First-principles data

Crystal & Space group & Method & Total DOS at the Fermi energy calculated with SOC [per eV per atom] \\
\hline
Fe2Sb3 & R-3c & r2SCAN meta-GGA & 0.53 \\